{"formula": "Sr3Br5Cl", "sg": "P4/nmm, No. 129", "xc": "r2SCAN+rVV10", "crystal density [g/cm³]": 3.99, "E_compound − E_competing phases [meV per atom]": 34, "cohesive energy [eV per atom]": 4.10}
{"formula": "RbAuSe2", "sg": "P4/mbm", "xc": "r2SCAN+rVV10", "crystal density [g/cm³]": 6.34, "E_compound − E_competing phases [meV per atom]": -55, "cohesive energy [eV per atom]": 3.20}